r²SCAN run on LaHO in No. 129, T = 300 K finished: intragranular κ_lat along the a axis (grain size 100 nm) = 6.1 W/m-K, phonon thermal conductivity in the b direction inside one 100 nm grain = 6.1 W/m-K, c-axis κph within one 100 nm crystallite = 5.1 W/m-K
r2SCAN+D3(BJ) run on La2PbI2 in No. 166, (001) in-plane biaxial strain of +0.5% finished: volume = 40.8 Å³/atom
r2SCAN+U run on Ba6La2Co4O15 in Cc finished: magnetization = 0.22 T
r²SCAN run on Y9Mg5Ni4 in No. 123 finished: yttrium 4d density of states at the Fermi energy per eV per yttrium atom = 0.94, nickel 3d density of states at the Fermi energy per eV per nickel atom = 0.25
r2SCAN+rVV10 run on InSnZnOx glass (In:Sn:Zn = 81:11:8) (remark: a learned potential made the glass) finished: Cahill minimum lattice thermal conductivity at 300 K = 0.88 W/m-K, Cahill–Pohl κ_min(T → ∞) = 0.97 W/m-K, longitudinal wave velocity = 4.92 km/s, transverse acoustic velocity = 2.42 km/s
HSE12s run on Cu2CdGeTe4 in I-42m (remark: doubtful) finished: computed largest spacing between adjacent energy levels near the Fermi level = 0.742 eV
MACE-MPA-0 (machine-learned potential) run on Ti4IrPt in P4/mmm finished: heat of formation = -0.73 eV per atom
r2SCAN+rVV10 run on RbLaZnS3 in No. 63 finished: Zn 3d-band center vs. VBM (occupied states) = -5.86 eV, number of electrons in occupied 3p states per S atom = 5.0, S 3p-band center vs. VBM (occupied states) = -1.31 eV